Calculated properties

formula & symmetry & theory & result \\
\hline
calcium zinc cadmium silicide Ca$_2$ZnCdSi$_2$ & C2/m & vdW-DF-C09 & density of states within about 0.4 eV of the Fermi energy 0.247 states/eV per atom \\
lead cadmium telluride PbCd$_4$Te$_5$ & Imm2 & vdW-DF3-opt2 & calculated band gap 1.13 eV \\